r²SCAN run on Sr2AuSi3 in Fmmm finished: energy above hull = 0.0 meV/atom, cohesive energy = 4.19 eV/atom, states at Fermi level = 0.11 per eV per atom, unenhanced Sommerfeld coefficient = 1.62 mJ/(mol K²), density = 5.36 g/cm³, formation energy with spin-orbit coupling = -0.705 eV/atom
r²SCAN run on Ca3Cu2Zn4 in C2/m finished: energy above hull = 46 meV/atom, cohesive energy = 2.42 eV/atom, states at Fermi level = 0.55 per eV per atom, unenhanced Sommerfeld coefficient = 11.79 mJ/(mol K²), density = 4.57 g/cm³
PBEsol+DMFT run on Al4Rh2Ir in Cmmm finished: electronic heat capacity coefficient γ = 6.594 mJ/(mol K²)
PBEsol+DMFT run on V2ZrC2 in R-3m finished: electronic heat capacity coefficient γ = 6.040 mJ/(mol K²)
PBEsol+DMFT run on CoNiPt2 in P4/mmm finished: electronic heat capacity coefficient γ = 63.16 mJ/(mol K²)
PBEsol+DMFT run on AlCo2Zr2 in P4/mbm finished: electronic heat capacity coefficient γ = 15.320 mJ/(mol K²)
r²SCAN+rVV10 run on AuAgBa2As2 in P-6m2 finished: energy above hull = 1 meV/atom, cohesive energy = 3.94 eV/atom, states at Fermi level = 0.017 per eV per atom, unenhanced Sommerfeld coefficient = 0.24 mJ/(mol K²), density = 7.44 g/cm³, formation energy with spin-orbit coupling = -1.014 eV/atom
r²SCAN run on Pd3CoLa4 in Pmm2 finished: energy above hull = 54 meV/atom, cohesive energy = 4.69 eV/atom, states at Fermi level = 0.68 per eV per atom, unenhanced Sommerfeld coefficient = 12.88 mJ/(mol K²), density = 7.78 g/cm³
PBEsol+DMFT run on Co3Ru3Al5Ge in Cmm2 finished: electronic heat capacity coefficient γ = 12.12 mJ/(mol K²)
r²SCAN run on GaCuLaSrO5 in Cm finished: isochoric heat capacity (50 K) = 36.9 J/(mol K), isochoric heat capacity (100 K) = 92.7 J/(mol K), isochoric heat capacity (200 K) = 155.7 J/(mol K), isochoric heat capacity (298 K) = 184.5 J/(mol K), isochoric heat capacity (600 K) = 212.4 J/(mol K), isochoric heat capacity (1000 K) = 219.6 J/(mol K)
r²SCAN run on YMgNi2Ga2 in P-3m1 finished: energy above hull = 37 meV/atom, cohesive energy = 3.97 eV/atom, states at Fermi level = 0.62 per eV per atom, unenhanced Sommerfeld coefficient = 8.82 mJ/(mol K²), density = 6.17 g/cm³
r²SCAN run on Zn3RhMg4 in P4/mmm finished: energy above hull = 81 meV/atom, cohesive energy = 2.31 eV/atom, states at Fermi level = 0.29 per eV per atom, unenhanced Sommerfeld coefficient = 5.52 mJ/(mol K²), density = 5.02 g/cm³
PBEsol+DMFT run on C4H12Br4CuN2 in C2/c, at 9 GPa finished: electronic heat capacity coefficient γ = 23.28 mJ/(mol K²)
r²SCAN, harmonic run on InZr3N in Cmcm finished: ratio of the lowest phonon gap's upper edge to its lower (1 if there is no gap) by r2SCAN = 1.67, zero-point energy by r2SCAN = 41.0 meV per atom, vibrational entropy at 298 K by r2SCAN = 144.5 J/(mol K)
r²SCAN run on CuMg2N in Cmcm finished: energy above hull = 214 meV/atom, cohesive energy = 3.44 eV/atom, states at Fermi level = 0.19 per eV per atom, unenhanced Sommerfeld coefficient = 1.80 mJ/(mol K²), density = 3.89 g/cm³
PET-MAD, harmonic, on a structure that the potential relaxed and DFT didn't run on GaNb6Ca in Cmcm finished: ratio of the lowest phonon gap's upper edge to its lower (1 if there is no gap) by a learned potential = 1, zero-point energy by a learned potential = 24.1 meV per atom, vibrational entropy at 298 K by a learned potential = 312.0 J/(mol K)
r²SCAN+rVV10 run on HfSc2K3Te6 in C2/m finished: energy above hull = 16 meV/atom, cohesive energy = 4.08 eV/atom, states at Fermi level = 0.44 per eV per atom, unenhanced Sommerfeld coefficient = 12.5 mJ/(mol K²), density = 5.07 g/cm³, formation energy with spin-orbit coupling = -1.329 eV/atom
PBEsol+DMFT run on InRh2Ba(10-10) surface in P63/mmc, 12.0 Å thin film finished: electronic heat capacity coefficient γ = 10.404 mJ/(mol K²)
r²SCAN run on amorphous Zr67Y33 (remark: a learned potential made the glass; some cells are partly ordered) finished: states at Fermi level = 1.2 per eV per atom, bare Sommerfeld coefficient = 3.4 ×10⁻⁴ k_B/K per atom
r²SCAN run on BiZn12 in I4/mmm finished: energy above hull = 95 meV/atom, cohesive energy = 1.44 eV/atom, states at Fermi level = 0.30 per eV per atom, unenhanced Sommerfeld coefficient = 9.4 mJ/(mol K²), density = 8.01 g/cm³, formation energy with spin-orbit coupling = 0.104 eV/atom
a learned potential, harmonic, at constant volume, on a structure that the potential relaxed and DFT didn't run on Zr2Ta2C3 in C2/m finished: harmonic heat capacity at 298 K by a learned potential = 130.9 J/(mol K)
r²SCAN+rVV10 run on Sn2SrSb in P4/mmm finished: energy above hull = 134 meV/atom, cohesive energy = 3.37 eV/atom, states at Fermi level = 0.54 per eV per atom, unenhanced Sommerfeld coefficient = 5.12 mJ/(mol K²), density = 6.55 g/cm³, formation energy with spin-orbit coupling = -0.456 eV/atom
PBEsol+DMFT run on SnCuSeS2 in C2/m finished: electronic heat capacity coefficient γ = 5.715 mJ/(mol K²)
r²SCAN run on Hf2Co4Ga3 in C2/m finished: energy above hull = 68 meV/atom, cohesive energy = 4.82 eV/atom, states at Fermi level = 0.32 per eV per atom, unenhanced Sommerfeld coefficient = 6.75 mJ/(mol K²), density = 10.56 g/cm³, formation energy with spin-orbit coupling = -0.365 eV/atom